First-principles data

Task: estimate the r²SCAN+rVV10 with HSE06 band edges result for orthorhombic MoO3(100)/cubic PbS(100).
Answer: valence-band offset (MoO3 minus PbS) -2.62 eV

Task: estimate the r²SCAN+rVV10 result for I-42d CdSiAs2(110) on P-4m2 AlGaAs2(112) [zincblende (110)], fit 3 (remark: not checked against measurements).
Answer: valence-band offset (CdSiAs2 minus AlGaAs2) 0.07 eV and conduction-band offset (CdSiAs2 minus AlGaAs2) -0.18 eV

Task: estimate the r²SCAN+rVV10 with HSE06 band edges result for cubic KCl(100)/tetragonal ZnP2(001).
Answer: valence-band offset (KCl minus ZnP2) -2.96 eV and conduction-band offset (KCl minus ZnP2) 1.51 eV

Task: estimate the r²SCAN+rVV10 with HSE06 band edges result for Fm-3m CaTe(100) on F-43m BN(110).
Answer: valence-band offset (CaTe minus BN) 2.96 eV and conduction-band offset (CaTe minus BN) -0.812 eV

Task: estimate the r²SCAN+rVV10 with HSE06 band edges result for hexagonal MoS2(0001)/cubic RbI(100).
Answer: valence-band offset (MoS2 minus RbI) 0.277 eV and conduction-band offset (MoS2 minus RbI) -2.88 eV

Task: estimate the r²SCAN+rVV10 with HSE06 band edges result for monoclinic Cu2SiSe3(010)/fluorite CaF2(110).
Answer: valence-band offset (Cu2SiSe3 minus CaF2) 5.79 eV and conduction-band offset (Cu2SiSe3 minus CaF2) -2.29 eV

Task: estimate the r²SCAN+rVV10 with HSE06 band edges result for chalcopyrite MgGeP2(001)/orthorhombic YCuS2(100).
Answer: valence-band offset (MgGeP2 minus YCuS2) 0.484 eV and conduction-band offset (MgGeP2 minus YCuS2) -0.0817 eV

Task: estimate the r²SCAN+rVV10 with HSE06 band edges result for F-43m GaP(110) on R-3m CuRhO2(10-14).
Answer: valence-band offset (GaP minus CuRhO2) 0.507 eV and conduction-band offset (GaP minus CuRhO2) 0.428 eV

Task: estimate the r²SCAN+rVV10 with HSE06 band edges result for hexagonal Al5C3N(0001)/rhombohedral MgTiO3(0001).
Answer: valence-band offset (Al5C3N minus MgTiO3) 2.93 eV and conduction-band offset (Al5C3N minus MgTiO3) -0.04 eV

Q: What does r²SCAN+rVV10 with HSE06 band edges give for orthorhombic Ca2SiO4(100)/cubic CaSe(100)?
A: The valence-band offset (Ca2SiO4 minus CaSe) is -2.36 eV and the conduction-band offset (Ca2SiO4 minus CaSe) is 0.72 eV.

Q: What does r²SCAN+rVV10 with HSE06 band edges give for Fm-3m PbSe(111) on P63/mmc MoSe2(0001)?
A: The valence-band offset (PbSe minus MoSe2) is 1.12 eV.

Task: estimate the r²SCAN+rVV10 with HSE06 band edges result for marcasite-type OsSb2(110)/monoclinic ZrS3(001).
Answer: valence-band offset (OsSb2 minus ZrS3) 0.857 eV and conduction-band offset (OsSb2 minus ZrS3) -0.224 eV

Q: What does r²SCAN+rVV10 with HSE06 band edges give for trigonal MgO2H2(0001)/rhombohedral Sb2Te2Se(0001)?
A: The valence-band offset (MgO2H2 minus Sb2Te2Se) is -1.03 eV and the conduction-band offset (MgO2H2 minus Sb2Te2Se) is 5.31 eV.

Q: What does r²SCAN+rVV10 with HSE06 band edges give for perovskite YScO3(100)/SiC(110) (F-43m)?
A: The valence-band offset (YScO3 minus SiC) is -2.86 eV and the conduction-band offset (YScO3 minus SiC) is 1.22 eV.

Task: estimate the r²SCAN+rVV10 with HSE06 band edges result for orthorhombic CaCl2(010)/half-Heusler ZrCoBi(100).
Answer: valence-band offset (CaCl2 minus ZrCoBi) -3.94 eV and conduction-band offset (CaCl2 minus ZrCoBi) 1.81 eV

Task: estimate the r²SCAN+rVV10 with HSE06 band edges result for cubic SnF3(100)/cubic CsF(100).
Answer: valence-band offset (SnF3 minus CsF) 2.28 eV and conduction-band offset (SnF3 minus CsF) -1.10 eV